We ran PBEsol+DMFT on the HfTaNb(11-20) surface (No. 156) (film thickness 4.7 Å) and found that its Sommerfeld coefficient is 11.193 mJ/(mol K²).
When PtNi5 (No. 187) ((0001) in-plane biaxial strain of -0.75%) is calculated with PBEsol+DMFT, the Sommerfeld coefficient is 148.14 mJ/(mol K²).
When MoIrSi (No. 74) is calculated with PBEsol+DMFT, the Sommerfeld coefficient is 4.464 mJ/(mol K²).
When NbS (I41md) is calculated with PBEsol+DMFT, the Sommerfeld coefficient is 2.800 mJ/(mol K²).
When VZn2Ga (No. 123) is calculated with PBEsol+DMFT, the Sommerfeld coefficient is 4.120 mJ/(mol K²).
We ran PBEsol+DMFT on ScMnSi (Pnma) and found that its Sommerfeld coefficient is 40.26 mJ/(mol K²).
When MgHfPdIn (No. 216) is calculated with PBEsol+DMFT, the Sommerfeld coefficient is 3.628 mJ/(mol K²).
We ran PBEsol+DMFT on Co6Zn3Sn2Pb (Immm) and found that its Sommerfeld coefficient is 47.23 mJ/(mol K²).
We ran PBEsol+DMFT on Ru3CoAgAl4 (Fmm2) (+3.6% biaxial strain in the (001) plane) and found that its Sommerfeld coefficient is 36.585 mJ/(mol K²).
When Ir2Co7Ni (No. 156) (under 20 GPa) is calculated with PBEsol+DMFT, the Sommerfeld coefficient is 116.2 mJ/(mol K²).
We ran PBEsol+DMFT on ZrTaV4 (No. 51) and found that its Sommerfeld coefficient is 31.584 mJ/(mol K²).
When the (001) surface of CrRh2 (I4/mmm) (11.0 Å film) is calculated with PBEsol+DMFT, the Sommerfeld coefficient is 12.597 mJ/(mol K²).
We ran PBEsol+DMFT on L12 TiAl3 ((001) in-plane biaxial strain of -1.5%) and found that its Sommerfeld coefficient is 5.812 mJ/(mol K²).
We ran PBEsol+DMFT on CoAg3Cu2 (No. 12) and found that its Sommerfeld coefficient is 74.64 mJ/(mol K²).
When Ru2IrRhCo (No. 15) is calculated with PBEsol+DMFT, the Sommerfeld coefficient is 18.470 mJ/(mol K²).
When ZrVSi (No. 189) is calculated with PBEsol+DMFT, the Sommerfeld coefficient is 26.397 mJ/(mol K²).